DFT results

* AlGa₂B₂P₅ in Imm2: DFT (PBEsol) volume of the unit cell (Z = 2) 326.5 Å³
* Y₃CuO₅ in P2₁/m: DFT (r2SCAN) unit cell volume 549.0 Å³, number of formula units Z 4
* beta-hafnium nitride bromide: r2SCAN+rVV10 volume of the conventional unit cell (hexagonal axes, Z = 6) 329.8 Å³
* RbPbSbCl₆ in P312: PBEsol+D3 (remark: doubtful: it relaxed to a cell whose proportions differ from the given one's by over 8%) cell volume V 294.2 Å³, number of formula units Z 1, volume per atom 32.69 Å³
* Nb₆GaAl in Pm-3: PET-OMat-S (machine-learned potential) unit cell volume 140.8 Å³, number of formula units Z 1
* Ga₃SbN₄ in Cm: MACE-MPA-0 (machine-learned potential) unit cell volume (Z = 2) 215.1 Å³
* NaLi₂AgI₄ in I-42m: DFT (r2SCAN) conventional cell volume 579.7 Å³, number of atoms in the cell 16, volume per atom 36.23 Å³
* NaY₂RuO₆ in P2₁/c: DFT (r2SCAN) cell volume V 242.6 Å³, number of atoms in the cell 20
* Rb2NaInI4 in P2/m: DFT (PBEsol) unit cell volume (8 atoms) 338.8 Å³, volume per atom 42.34 Å³
* Sn₂CGe in R3m: DFT (r2SCAN) cell volume V (hexagonal axes, Z = 6) 529.2 Å³
* Mg2TiO3 in P-6m2: r2SCANh cell volume 55.62 Å³, number of formula units Z 1
* bismuth oxysulphide (Bi₂O₂S) in I4/mmm: PET-OMat-S (machine-learned potential) volume of the conventional unit cell 181.1 Å³, number of formula units Z 2
* PtNiZn₃ in C2/c: DFT (PBEsol) unit cell volume 259.4 Å³, number of formula units Z 4
* Fe4Pt4Ni in I4/mmm: MACE-MPA-0 (machine-learned potential) conventional cell volume 248.2 Å³, number of formula units Z 2, volume per atom 13.79 Å³
* Ga₂F₃ in C2/m: DFT (r2SCAN) unit cell volume 284.7 Å³, number of formula units Z 4, volume per atom 14.23 Å³
* ordered Zr₂Si₀.₂₅Ge₀.₇₅ in P422: MACE-MPA-0 (machine-learned potential) volume of the conventional unit cell 239.4 Å³, number of atoms in the cell 12, volume per atom 19.95 Å³
* TaMo₃Te₈ in P-6m2: rev-vdW-DF2 volume of the conventional unit cell 308.8 Å³, number of formula units Z 1
* Ca₂NiRh in Immm: r2SCAN+rVV10 cell volume V (Z = 2) 153.6 Å³
* ordered Sb₀.₅As₂.₅Ga₂ in I-4: PET-OMat-S+D3(BJ) (machine-learned potential) unit cell volume 500.0 Å³, number of atoms in the cell 20
* ErBiW₂O₉ in Pnma: PBE0 cell volume 707.2 Å³, number of formula units Z 4
* TaSn2Se6 in C2/m: r2SCAN+D3(BJ) cell volume (18 atoms) 465.4 Å³
* Th₂AsCl₂ in R-3m: DFT (PBE) unit-cell volume (hexagonal axes) 468.0 Å³, number of formula units Z 3
* MgCdGe2As4 in I-4: hybrid DFT (HSE06) unit cell volume 400.0 Å³, number of formula units Z 2
* MnGa₂SnO₆ in P-6m2: PET-OMat-S (machine-learned potential) volume of the conventional unit cell (Z = 1) 120.1 Å³